Calculated properties

Q: What does DFT (LDA) give for ZrN [F-43m]?
A: The unit cell volume (Z = 4) is 117.6 Å³.

Q: What does DFT (LDA) give for AgCoB [P4/nmm]?
A: The unit cell volume is 65.02 Å³, the number of atoms in the cell is 6 and the volume per atom is 10.84 Å³.

Task: estimate the DFT (r2SCAN) result for Co8BC3 [C2/m, no. 12].
Answer: unit cell volume (24 atoms) 219.3 Å³

Task: estimate the DFT (r2SCAN) result for Cu2Ni3Sc4 [C2/m, no. 12].
Answer: unit cell volume (18 atoms) 283.0 Å³ and volume per atom 15.72 Å³

Task: estimate the DFT-PBEsol result for SmOBr [P4/nmm, no. 129].
Answer: unit cell volume (Z = 2) 120.7 Å³

Task: estimate the DFT (r2SCAN) result for Ti3Co3Al2 [R32].
Answer: unit cell volume (hexagonal axes, Z = 3) 321.7 Å³ and volume per atom 13.41 Å³

Q: What does DFT-PBEsol give for NbTiO4 [I-4m2, no. 119]?
A: The unit cell volume (Z = 2) is 145.7 Å³.

Task: estimate the r2SCAN+D3(BJ) result for CTe2 [P42/mnm, no. 136].
Answer: unit cell volume 218.5 Å³ and number of atoms in the cell 6

Q: What does r2SCAN+rVV10 give for cubic NbSrO3?
A: The unit cell volume is 65.35 Å³ and the number of atoms in the cell is 5.

Q: What does DFT (r2SCAN) give for In2TeS4 [Pmma, no. 51]?
A: The unit cell volume is 393.3 Å³, the number of formula units Z is 2 and the volume per atom is 28.09 Å³.

Q: What does DFT (r2SCAN) give for Fe6HoGe6 [Cmcm, no. 63]?
A: The unit cell volume is 737.9 Å³, the number of formula units Z is 4 and the volume per atom is 14.19 Å³.

Q: What does vdW-DF3-opt2 give for α-NbO2 [I41/a, no. 88]?
A: The unit cell volume (Z = 32) is 1130 Å³ and the volume per atom is 11.77 Å³.